Simulation summary

We ran r2SCAN on O₆PmRhTe (space group P-31c) and found that its average Bader charge of Pm is 2.35 e, its average Bader charge of Rh is 1.41 e, its average Bader charge of Te is 3.37 e and its average Bader charge of O is -1.19 e.